Computed values

With derived from r2SCAN and from AFQMC on cohesion (with the RPA's size correction), we obtain for dolomite CaMg(CO3)2 in R-3 a cohesive energy density (CED) by auxiliary-field QMC of 0.549 eV/Å³.
Calculations on trigonal ZnBe5N4 in P3m1, #156 with derived from r2SCAN and from AFQMC on cohesion (with the RPA's size correction) yield a cohesive energy density (CED) by auxiliary-field QMC of 0.645 eV/Å³.